formula  symmetry  theory  result
Ba3Fe4MoO12  C2, monoclinic  r2SCAN+U  total spin moment per formula unit 0.00 μB
ScNbB2  Amm2, orthorhombic  r2SCAN  magnetic moment 0.00 μB per formula unit
CaSc3NiSi5  Pmmn, orthorhombic  r2SCAN  magnetic moment 0.00 μB/formula unit
LiInV2O7  C2, monoclinic  r2SCAN  magnetic moment per formula unit 0.01 μB